r2SCAN+rVV10 gives amorphous IZO (In:Zn = 52:48) (remark: a learned potential made the glass) a c_v (harmonic, 500 K) of 0.465 J g⁻¹ K⁻¹ and a c_v (harmonic, 600 K) of 0.477 J g⁻¹ K⁻¹.
r2SCAN+rVV10 gives wurtzite CuI (P63mc) a mean Bader basin volume V_Bader of Cu of 16.4 Å^3 and a mean Bader basin volume V_Bader of I of 37.1 Å^3.
r²SCAN predicts that the (10-10) surface of Hf2TiN (P6_3/mmc) has a r2SCAN energy change on adsorption of H2O without dissociation of -1.11 eV.
r²SCAN gives TaV2Co5 (I4/mmm) an EFG V_zz (Ta) of -10.2 ×10²¹ V/m², a Ta-site field-gradient asymmetry parameter of 0.00, an absolute value of eQV_zz/h at the tantalum nucleus of 781 MHz, a maximum tantalum nuclear quadrupole resonance (NQR) frequency of 167 MHz, an EFG V_zz (V) of 1.08 ×10²¹ V/m² and a V-site field-gradient asymmetry parameter of 0.00.
vdW-DF predicts that IrPd (P4/mmm) has an elastic-constant Debye temperature T_D of 315.9 K.
r2SCAN with HSE06 band edges gives the Sr self-interstitial (Sr_i) in Sr2ZnO3 (Pnma) (remark: further charges may be stable) a (2+/1+) double donor level above the valence band of 4.19 eV, a (2+/1+) double donor level below the conduction band of 0.11 eV, a (1+/0) donor level above the valence band of 4.27 eV and a (1+/0) donor level below the conduction band of 0.03 eV.
r2SCAN+U gives RbCrV2O7 (P2/c) a computed direct-gap volume deformation potential a_V of 0.94 eV, a normalized volume derivative of the magnetic moment, (V/M)(dM/dV) of 0.08 and a bulk modulus of 57.9 GPa.
r²SCAN predicts that the (100) surface of CaNiSi2 (Cmcm) (ending in CaNiSi2 over CaNiSi2) has a surface energy per unit area of 1.2 J m⁻².